Calculated properties

## Mg3In4 (I4/mmm)
DFT (r2SCAN) results
volume-specific absorption cross-section σ_abs/V of a small sphere in H₂O (400–700 nm): 4.6 μm²/μm³
volume-specific absorption cross-section σ_abs/V of a small sphere in H₂O (700–1350 nm): 1.4 μm²/μm³

## barium cuprate (#63)
DFT (r2SCAN) results
magnitude of e²qQ/h at the Cu site: 10.6 MHz
highest nuclear quadrupole resonance frequency of copper: 5.69 MHz
Vzz at the O nucleus: -7.82 ×10²¹ V/m²
ηQ(O): 0.30
magnitude of e²qQ/h at the O site: 4.84 MHz
highest nuclear quadrupole resonance frequency of oxygen: 1.43 MHz

## Ba2Pt6ZnB (R-3m)
DFT (r2SCAN) results
calculated SOC-corrected band gap: 0.00 eV

## Lu5 O12 Ru2 (#12)
DFT (r2SCAN) results
Lu-projected ⟨ωph⟩: 135 cm⁻¹
Ru-projected ⟨ωph⟩: 278 cm⁻¹
O-projected ⟨ωph⟩: 439 cm⁻¹